DFT results

Fe4Ni2Pt [P4/mmm] by r2SCAN -> magnetic moment per atom 0.00 μ_B/atom
RbGaC9Te2 [Fmmm] by r2SCAN+rVV10 -> magnetic moment per atom 0.00 μ_B/atom
Ir2Co, (110) thin film, ~9 Å thick ({100} of the parent cubic lattice), outermost Co replaced by Rh by PBEsol -> magnetic moment per atom 0.22 μ_B/atom
Au2SeS4 [P21/m] by r2SCAN -> magnetic moment per atom 0.00 μ_B/atom
cubic boron phosphide by r2SCANh -> magnetic moment per atom 0.00 μ_B/atom
BaSrY2S5 [P21/m, monoclinic] by r2SCAN -> magnetic moment per atom 0.00 μ_B/atom
GdBeScO4 [Pnma] by r2SCAN (remark: the magnetic order is undecided) -> magnetic moment per atom 1.00 μ_B/atom
Rh5PtNi4 [P3m1, trigonal], -3.6% [0001] uniaxial strain, lateral dimensions fixed by PBEsol (remark: doubtful) -> magnetic moment per atom 0.05 μ_B/atom
Pu2ClF4 [R-3m] by r2SCAN+U -> magnetic moment per atom 1.57 μ_B/atom
Li2AuVO2 [P-3m1, trigonal] by r2SCAN -> magnetic moment per atom 0.00 μ_B/atom
Rb4PtO4 [C2/m, monoclinic] by r2SCAN -> magnetic moment per atom 0.00 μ_B/atom
potassium orthostannate (K4SnO4) [P-1, triclinic] by r2SCAN -> magnetic moment per atom 0.00 μ_B/atom